According to r2SCAN, CsLiCa<sub>2</sub>Tc<sub>2</sub>O<sub>10</sub> [P4/nmm] has a unit-cell volume of 534.1 Å³ and a number of formula units Z of 2.